C8H14O4 (No. 1), (010)-plane biaxial strain: +1% by rVV10 → longest C bond length in the first coordination shell 1.542 angstrom, ε⊥ (normal to the (010) plane) -1.340 %